DFT results

Task: estimate the HSE06 hybrid DFT result for tetragonal HfZr3Ga4Sb4 in I4mm.
Answer: unit-cell volume 517.4 Å³ and number of formula units Z 2